ZnCdTe (68.75% Zn)/HgCdSe (37.5% Hg), pseudomorphic on ZnTe(001) by HSE06+SOC => electron barrier from Zn₀.₆₈₇₅Cd₀.₃₁₂₅Te into Hg₀.₃₇₅Cd₀.₆₂₅Se -1.55 eV, hole barrier from Zn₀.₆₈₇₅Cd₀.₃₁₂₅Te into Hg₀.₃₇₅Cd₀.₆₂₅Se 0.585 eV, theoretical bandgap of Zn₀.₆₈₇₅Cd₀.₃₁₂₅Te 1.66 eV, theoretical bandgap of Hg₀.₃₇₅Cd₀.₆₂₅Se 0.698 eV
InGaAs (25% In)/InAlP (50% In), pseudomorphic on In₀.₂₅Ga₀.₇₅As(001) by HSE06+SOC => electron barrier from In₀.₂₅Ga₀.₇₅As into In₀.₅Al₀.₅P 0.457 eV, hole barrier from In₀.₂₅Ga₀.₇₅As into In₀.₅Al₀.₅P 0.693 eV, theoretical bandgap of In₀.₂₅Ga₀.₇₅As 0.883 eV, theoretical bandgap of In₀.₅Al₀.₅P 2.03 eV
AlGaSb (43.75% Al)/InAs, pseudomorphic on InAs₀.₇₅Sb₀.₂₅(001) by HSE06+SOC => electron barrier from Al₀.₄₃₇₅Ga₀.₅₆₂₅Sb into InAs -1.212 eV, hole barrier from Al₀.₄₃₇₅Ga₀.₅₆₂₅Sb into InAs 0.325 eV, theoretical bandgap of Al₀.₄₃₇₅Ga₀.₅₆₂₅Sb 1.011 eV, theoretical bandgap of InAs 0.124 eV
AlN/AlGaN (56.25% Al), pseudomorphic on AlN(0001) by HSE06+SOC => electron barrier from AlN into Al₀.₅₆₂₅Ga₀.₄₃₇₅N -0.743 eV, theoretical bandgap of AlN 5.64 eV, theoretical bandgap of Al₀.₅₆₂₅Ga₀.₄₃₇₅N 4.54 eV